Calculations on senarmontite (Sb2O3) with r2SCAN+rVV10 yield a crystal density of 5.67 g/cm^3 and an E_coh of 4.27 eV atom⁻¹. Experimentally, it has a density of 5.58 g/cm³ (senarmontite). Experimentally, Sb2O3 (phase not stated) has a cohesive energy of 4.14 eV per atom (heats of formation).
With DFT-r2SCAN, we obtain for CdHg5Se2Te4 (space group C2) a crystal density of 7.397 g/cm^3, an average nearest-neighbor distance of 2.760 Å, a lattice parameter a of 6.451 Å, a cell parameter along the b axis of 19.24 Å, a length of lattice vector c of 6.451 Å and a conventional unit cell angle β of 90.02 °.
Calculations on Co2Fe6Mn (space group C2/m) with DFT-r2SCAN yield a crystal density of 7.97 g/cm^3.
Calculations on ZnAuLa2Ge2 (space group P-6m2) with DFT-r2SCAN yield a crystal density of 7.963 g/cm^3, an average nearest-neighbor distance of 2.775 Å, a lattice parameter a of 4.363 Å, a length of lattice vector c of 8.671 Å and an average distance between Ge and its 3 nearest neighbours of 2.519 Å.
Calculations on Rb2S2O3·H2O (space group C2/m) with DFT-r2SCAN yield a crystal density of 3.03 g/cm^3.
With DFT-r2SCAN, we obtain for Sc2SnS4 (space group Pnma) a crystal density of 3.70 g/cm^3, an energy relative to the most stable decomposition products of 34 meV atom⁻¹ and an E_coh of 4.96 eV atom⁻¹.
Calculations on Al5Ag5Y2 (space group Pmmm) with DFT-r2SCAN yield a crystal density of 6.27 g/cm^3, an energy relative to the most stable decomposition products of -1 meV atom⁻¹, an E_coh of 3.73 eV atom⁻¹ and a density of states at the Fermi level of 0.28 per eV per atom.
Calculations on Sc2PbSe4 (space group Pnma) with r2SCAN+rVV10 yield a crystal density of 5.96 g/cm^3, an energy relative to the most stable decomposition products of 5 meV atom⁻¹ and an E_coh of 4.77 eV atom⁻¹. In the lab, Sc2PbSe4 (orthorhombic) shows a density of 5.9808 g/cm³ (calculated from lattice parameters, X-ray diffraction).
With r2SCAN+rVV10, we obtain for rocksalt MgS a crystal density of 2.68 g/cm^3, an energy relative to the most stable decomposition products of -846 meV atom⁻¹ and an E_coh of 4.15 eV atom⁻¹. Experimentally, MgS (Fm-3m) has a density of 2.66 g/cm³ (NaCl type) and a cohesive energy of 185 kcal/mol (six-coordinate structure).
With DFT-r2SCAN, we obtain for RbSmS2 (space group R-3m) a crystal density of 4.34 g/cm^3 and an energy relative to the most stable decomposition products of -183 meV atom⁻¹.
With DFT-r2SCAN, we obtain for RbK2PrV2O8 (space group P-3m1) a crystal density of 3.59 g/cm^3 and an energy relative to the most stable decomposition products of 22 meV atom⁻¹.
With DFT-r2SCAN, we obtain for HfCaN2 (space group Pmmn) a crystal density of 6.535 g/cm^3, an average nearest-neighbor distance of 2.112 Å, a lattice parameter a of 3.923 Å, a cell parameter along the b axis of 3.924 Å, a length of lattice vector c of 8.140 Å and a mean distance d_avg of the 5 nearest atoms from the Hf site of 2.097 Å.
Calculations on Al3Co2 (space group P-3m1) with DFT-r2SCAN yield a crystal density of 4.93 g/cm^3, an energy relative to the most stable decomposition products of 127 meV atom⁻¹, an E_coh of 4.40 eV atom⁻¹ and a density of states at the Fermi level of 0.70 per eV per atom.
Calculations on YNbPd2Se5 (space group P21/c) with r2SCAN+rVV10 yield a crystal density of 6.68 g/cm^3, an energy relative to the most stable decomposition products of 74 meV atom⁻¹, an E_coh of 4.74 eV atom⁻¹ and a density of states at the Fermi level of 0.22 per eV per atom.
Calculations on a-Si-Al-O (cation ratio Si:Al = 60:40) with r2SCAN+rVV10 (remark: a learned potential made the glass) yield a volumetric mass density of 2.42 g/cm^3.
With DFT-r2SCAN, we obtain for Mg3Ni2O6 (space group C2/m) a crystal density of 4.61 g/cm^3, an energy relative to the most stable decomposition products of 197 meV atom⁻¹ and an E_coh of 4.80 eV atom⁻¹.